DFT results

Task: estimate the mBEEF result for ZnWN₂ in P6₃mc (at a pressure of 5 GPa).
Answer: DOS within ~0.2 eV of E_F 0.025 states/eV per atom

Q: What does r2SCAN give for La₂Ag₂SiAl in P3m1?
A: The DOS within ~0.2 eV of E_F is 0.664 states/eV per atom, the Drude plasma energy ħω_p averaged over directions is 2.895 eV, the basal-plane Drude plasma energy ħω_p is 3.328 eV, the intraband plasma energy for polarisation parallel to the c axis is 1.732 eV, the direction-averaged ρλ is 27.75 10⁻¹⁶ Ω m² and the in-plane ρλ product is 21.14 10⁻¹⁶ Ω m².

Task: estimate the r2SCAN result for Cr₂Co in Fd3̄m.
Answer: DOS within ~0.2 eV of E_F 0.934 states/eV per atom

Task: estimate the PBEsol result for TiNb₃W₃Al in R3.
Answer: DOS within ~0.2 eV of E_F 0.642 states/eV per atom

Task: estimate the vdW-DF-cx result for Mo2TiN in P63/mmc.
Answer: DOS within ~0.2 eV of E_F 0.674 states/eV per atom

Q: What does HSE06 give for YNi₂Ga in P6₃/mmc?
A: The DOS within ~0.2 eV of E_F is 0.407 states/eV per atom.

Task: estimate the LDA result for AuIn₂BiSe₂ in I4̄m2.
Answer: DOS within ~0.2 eV of E_F 0.196 states/eV per atom

Q: What does TASK give for rocksalt indium monoselenide?
A: The DOS within ~0.2 eV of E_F is 0.449 states/eV per atom and the ⟨v_F⟩ is 8.689 10⁵ m/s.

Task: estimate the PBEsol result for RuPt2Al4 in R-3m (+2% uniaxial strain along [0001], other dimensions held).
Answer: DOS within ~0.2 eV of E_F 0.261 states/eV per atom, ΔE vs. the undeformed cell 5.252 meV/atom and uniaxial tensile stress (negative in compression) 5.477 GPa

Task: estimate the PBEsol result for Co2Ni3 in Immm (on the lattice of Rh2Ni3).
Answer: DOS within ~0.2 eV of E_F 1.353 states/eV per atom and spin polarization ratio near the Fermi energy -75.62 %

Task: estimate the r2SCAN result for a (1 1 0)-oriented surface of FePdNi₄ in C2/m (t_film = 9.6 Å).
Answer: DOS within ~0.2 eV of E_F 0.811 states/eV per atom, spin polarization ratio near the Fermi energy -63.96 % and largest on-site spin moment 3.273 Bohr magnetons

Task: estimate the MS2 result for BaBiSe₃ in Imma.
Answer: DOS within ~0.2 eV of E_F 0.197 states/eV per atom

Task: estimate the LDA result for MgCu₂PbTe₄ in I4̄2m.
Answer: DOS within ~0.2 eV of E_F 0.226 states/eV per atom

Q: What does HSEsol give for a (1 1 0)-oriented surface of NbRh in Pmma (t_film = 7.8 Å)?
A: The DOS within ~0.2 eV of E_F is 0.535 states/eV per atom.

Q: What does optB86b-vdW give for Pb2VO4 in I4/mmm?
A: The DOS within ~0.2 eV of E_F is 0.323 states/eV per atom, the spin polarization ratio near the Fermi energy is 86.57 % and the largest on-site spin moment is 0.923 Bohr magnetons.

Task: estimate the HISS+SOC result for Ta₄CuAl₃ in P3m1.
Answer: DOS within ~0.2 eV of E_F 0.589 states/eV per atom

Q: What does r2SCAN give for MgLa₃N in Pmmm?
A: The DOS within ~0.2 eV of E_F is 0.971 states/eV per atom, the polycrystalline shear modulus in the Voigt-Reuss-Hill approximation is 24.00 GPa, the polycrystalline Young's modulus (Hill) is 60.70 GPa, the Hill-averaged Poisson ratio is 0.265, the longitudinal acoustic velocity (polycrystalline average) is 3.737 km/s and the transverse sound velocity v_t of the polycrystalline aggregate is 2.114 km/s.

Task: estimate the r2SCAN+rVV10 result for a (1 1 0)-oriented surface of L10 NiFe in P4/mmm (t_film = 5.2 Å).
Answer: DOS within ~0.2 eV of E_F 0.877 states/eV per atom, spin polarization ratio near the Fermi energy -59.51 % and largest on-site spin moment 3.162 Bohr magnetons

Task: estimate the PBEsol result for VNb₂WSi₄ in Pmmm (at a pressure of 12 GPa).
Answer: DOS within ~0.2 eV of E_F 0.576 states/eV per atom

Task: estimate the rSCAN result for AuYO₂ in P6₃/mmc.
Answer: DOS within ~0.2 eV of E_F 0.112 states/eV per atom

Q: What does HSE06 give for CaYFe₂O₅ in P4/mmm?
A: The DOS within ~0.2 eV of E_F is 0.023 states/eV per atom, the spin polarization ratio near the Fermi energy is -100 %, the polycrystalline shear modulus in the Voigt-Reuss-Hill approximation is 61.95 GPa, the polycrystalline Young's modulus (Hill) is 163.3 GPa, the second-order elastic constant C11 is 299.2 GPa and the second-order elastic constant C12 is 177.9 GPa.

Task: estimate the PBEsol result for SnSbTe3 in P21/m.
Answer: DOS within ~0.2 eV of E_F 0.473 states/eV per atom

Task: estimate the LDA (VWN) result for Y4ZnGe3 in P4/mmm.
Answer: DOS within ~0.2 eV of E_F 0.778 states/eV per atom

Q: What does r2SCAN+rVV10 give for τ-manganese aluminum in P4/mmm (uniaxial strain ε = -1% along [100])?
A: The DOS within ~0.2 eV of E_F is 0.499 states/eV per atom, the ⟨v_F⟩ is 5.539 10⁵ m/s, the spin polarization ratio near the Fermi energy is -43.62 %, the largest on-site spin moment is 2.866 Bohr magnetons, the ΔE vs. the undeformed cell is 0.964 meV/atom and the uniaxial tensile stress (negative in compression) is -2.418 GPa.
Measurements on unstrained MnAl (τ, P4/mmm) find an ordered moment of 1.94 μB (for Mn).